{"compound": "Li2Ca2PAs", "space_group": "P-6m2, no. 187", "method": "DFT-LDA", "frequency of the lowest Γ-point optical mode (negative values denote imaginary frequencies) [cm^-1]": 58.91}
{"compound": "EuPtAs", "space_group": "I4_1md, no. 109", "method": "r2SCAN meta-GGA", "mean energy of the filled arsenic 4s states measured from the Fermi level [eV]": -11.64, "As 4p orbital occupancy per atom": 3.6, "mean energy of the filled arsenic 4p states measured from the Fermi level [eV]": -3.58}